First-principles data

When I41/a CaMoO4(001) on R-3m Bi2GeTe4(0001) is calculated with r2SCAN+rVV10 with HSE06 band edges, the Ev(film) - Ev(substrate) is -3.07 eV.

We ran r2SCAN+rVV10 with HSE06 band edges on Sb₂Te₃(0001)/TlInS₂(0001) and found that its Ev(film) - Ev(substrate) is -0.216 eV and its Ec(film) - Ec(substrate) is -0.788 eV.

We ran r2SCAN+rVV10 with HSE06 band edges on Ar(100)/SmSF(001) (remark: 4f levels left out) and found that its Ev(film) - Ev(substrate) is -4.11 eV and its Ec(film) - Ec(substrate) is 4.26 eV.

We ran r2SCAN+rVV10 with HSE06 band edges on rhombohedral InSe(0001)/hexagonal MoTe₂(0001) and found that its Ev(film) - Ev(substrate) is -0.46 eV and its Ec(film) - Ec(substrate) is -0.55 eV.

When AgAuF₄(100)/InN(101̄0) is calculated with r2SCAN+rVV10 with HSE06 band edges, the Ev(film) - Ev(substrate) is -1.03 eV and the Ec(film) - Ec(substrate) is 0.59 eV.

We ran r2SCAN+rVV10 with HSE06 band edges on Ibam Ba2ZnAs2(010) on P63mc CdS(10-10), fit 2 and found that its Ev(film) - Ev(substrate) is 1.33 eV and its Ec(film) - Ec(substrate) is 0.259 eV.

When RbSmSe₂(101̄4)/AlSb(110) is calculated with r2SCAN+rVV10 with HSE06 band edges (remark: 4f levels left out), the Ev(film) - Ev(substrate) is -1.10 eV and the Ec(film) - Ec(substrate) is -0.146 eV.

When R-3m Ca2AsI(0001) on Fd-3m Si(100), fit 4 is calculated with r2SCAN+rVV10 with HSE06 band edges, the Ev(film) - Ev(substrate) is -0.0858 eV and the Ec(film) - Ec(substrate) is 0.903 eV.

When MgGeP₂(001)/Ba₃TiS₅(001) is calculated with r2SCAN+rVV10 with HSE06 band edges, the Ev(film) - Ev(substrate) is 0.122 eV and the Ec(film) - Ec(substrate) is 0.00415 eV.

When NaF(100)/BaTe(100) is calculated with r2SCAN+rVV10 with HSE06 band edges, the Ev(film) - Ev(substrate) is -4.88 eV and the Ec(film) - Ec(substrate) is 1.91 eV.

We ran r2SCAN+rVV10 with HSE06 band edges on ZnSe(110)/tetragonal PbTiO₃(100) and found that its Ev(film) - Ev(substrate) is 0.467 eV and its Ec(film) - Ec(substrate) is -0.0485 eV.

When orthorhombic SrZrO₃(010)/LiH(100) is calculated with r2SCAN+rVV10 with HSE06 band edges, the Ev(film) - Ev(substrate) is -1.74 eV and the Ec(film) - Ec(substrate) is -0.402 eV.

When trigonal SiO₂(011̄1)/InP(110) is calculated with r2SCAN+rVV10 with HSE06 band edges, the Ev(film) - Ev(substrate) is -3.42 eV and the Ec(film) - Ec(substrate) is 3.07 eV.

When Fm-3m PbF2(110) on P-4m2 AlInAs2(100) [zincblende (110)] is calculated with r2SCAN+rVV10 with HSE06 band edges, the Ev(film) - Ev(substrate) is -3.21 eV.

When I-42d CuAlSe2(101) on P-3m1 HfSe2(0001) is calculated with r2SCAN+rVV10 with HSE06 band edges, the Ev(film) - Ev(substrate) is -0.149 eV and the Ec(film) - Ec(substrate) is 1.16 eV.

We ran r2SCAN+rVV10 with HSE06 band edges on MgO(100)/Sr₄As₂O(001) and found that its Ev(film) - Ev(substrate) is -3.03 eV and its Ec(film) - Ec(substrate) is 1.91 eV.

When P63mc ZnO(10-10) on C2/m HgCdO2(11-1), fit 2 is calculated with r2SCAN+rVV10 with HSE06 band edges, the Ev(film) - Ev(substrate) is -0.617 eV and the Ec(film) - Ec(substrate) is 0.0537 eV.

When P3121 B2O3(01-11) on Pm-3m BaSnO3(110) is calculated with r2SCAN+rVV10 with HSE06 band edges, the Ev(film) - Ev(substrate) is 0.386 eV and the Ec(film) - Ec(substrate) is 6.32 eV.

When BaGeF₆(112̄0)/SrCuAs(0001) is calculated with r2SCAN+rVV10 with HSE06 band edges, the Ev(film) - Ev(substrate) is -7.80 eV and the Ec(film) - Ec(substrate) is 0.23 eV.

When SrHfO₃(010)/SrTiO₃(110), coincidence cell 4 is calculated with r2SCAN+rVV10 with HSE06 band edges, the Ev(film) - Ev(substrate) is 0.0566 eV and the Ec(film) - Ec(substrate) is 2.46 eV.

We ran r2SCAN+rVV10 with HSE06 band edges on zinc-blende BN(110)/MgF₂(100) and found that its Ev(film) - Ev(substrate) is 5.34 eV and its Ec(film) - Ec(substrate) is 1.50 eV.

We ran r2SCAN+rVV10 with HSE06 band edges on MoSe₂(0001)/Bi₂MoO₆(100) and found that its Ev(film) - Ev(substrate) is 2.31 eV and its Ec(film) - Ec(substrate) is 0.662 eV.

When F-43m AlSb(110) on Pm-3m TlBr(110) is calculated with r2SCAN+rVV10 with HSE06 band edges, the Ev(film) - Ev(substrate) is 1.36 eV and the Ec(film) - Ec(substrate) is 1.06 eV.

When P-4m2 Si3Ge(112) [diamond structure (110)] on I-42d CuGaS2(110) is calculated with HSE06 (remark: not checked against measurements), the Ev(film) - Ev(substrate) is 1.16 eV.

When GeS(001)/cubic HfO₂(110) is calculated with r2SCAN+rVV10 with HSE06 band edges, the Ev(film) - Ev(substrate) is 2.21 eV and the Ec(film) - Ec(substrate) is -1.54 eV.

When AlInP₂(112) [zincblende (110)]/InGaP₂(112) [zincblende (110)], coincidence cell 2 is calculated with r2SCAN+rVV10 with HSE06 band edges (remark: not checked against measurements), the Ev(film) - Ev(substrate) is -0.28 eV and the Ec(film) - Ec(substrate) is 0.12 eV.

When BaF₂(110)/Cu₂ZnSiTe₄(110) is calculated with r2SCAN+rVV10 with HSE06 band edges, the Ev(film) - Ev(substrate) is -4.98 eV and the Ec(film) - Ec(substrate) is 2.97 eV.

We ran r2SCAN+rVV10 with HSE06 band edges on cubic SrZrO₃(110)/SrBiO₃(010) and found that its Ev(film) - Ev(substrate) is -1.59 eV and its Ec(film) - Ec(substrate) is 2.17 eV.

We ran r2SCAN+rVV10 with HSE06 band edges on AlAs(110)/CeO₂(110) and found that its Ev(film) - Ev(substrate) is 2.60 eV and its Ec(film) - Ec(substrate) is 1.10 eV.

We ran r2SCAN+rVV10 with HSE06 band edges on Pnnm Bi2O2S(110) on P63/mmc GaSe(0001) and found that its Ev(film) - Ev(substrate) is 0.265 eV and its Ec(film) - Ec(substrate) is -0.192 eV.

We ran r2SCAN+rVV10 on cubic GaN(110)/GaAs(110) (remark: this method missed its lab check) and found that its Ev(film) - Ev(substrate) is -1.35 eV and its Ec(film) - Ec(substrate) is -0.11 eV. Measurements on the interface of GaAs with GaN (cubic) find a valence band offset of 1.84 eV (GaAs's edge is the higher, XPS) and a conduction band offset of 0.9 eV (GaN's edge is the higher, film, approximate, from thermionic fit to SIS diode data, temperature-dependent I-V).

When Ca₂SnO₄(101)/GdVO₄(110) is calculated with r2SCAN+rVV10 with HSE06 band edges (remark: 4f levels left out), the Ev(film) - Ev(substrate) is 0.462 eV and the Ec(film) - Ec(substrate) is 0.477 eV.